DFT results

BaSr$_3$SbBr$_5$ (Imm2, orthorhombic) (-2.4% biaxial strain in the (010) plane) was studied in DFT-r2SCAN, where its longest distance from Sb to its first shell of neighbours equals 3.375 Å and its strain normal to the (010) plane equals 1.681 %.